Computed values

formula & space group & system & theory & theoretical band gap [eV] & observed \\
\hline
trigonal nickel copper germanide (Ni$_2$Cu$_2$Ge) & P$\bar{3}$m1 & keeping the Ni$_2$Zn$_2$Ge lattice & r2SCAN & 0.00 & - \\
rhombohedral magnesium manganese oxide (Mg$_2$Mn$_3$O$_8$) & R$\bar{3}$m & - & HSE06 & 3.74 & - \\
tetragonal yttrium copper phosphide (YCuP$_2$) & I$\bar{4}$m2 & - & PBEsol & 0.00 & - \\
CrB-type vanadium monoboride & - & +2.4% biaxial strain in (100), no Poisson relaxation & HSE06 & 0.00 & unstrained VB (Cmcm): band gap = 0 eV (metallic, no gap) \\
cubic yttrium aluminum nitride (Y$_6$Al$_2$N) & Fm$\bar{3}$m & - & HSE06 & 0.00 & - \\
rhombohedral zinc cobalt fluoride (ZnCoF$_6$) & R$\bar{3}$ & - & HSE06 & 2.44 & - \\
monoclinic CdSr$_2$O$_2$Cl$_2$ & C2/m & - & r2SCAN & 3.85 & - \\
Ac3CoMn2O9 & P-3m1 & - & HSE06 & 0.00 & - \\